{"compound": "Sr3Co4Sn4", "space_group": "I-43m", "method": "r²SCAN", "average Bader volume of Sr [Å³]": 20.1, "average Bader volume of Co [Å³]": 16.1, "average Bader volume of Sn [Å³]": 32.5}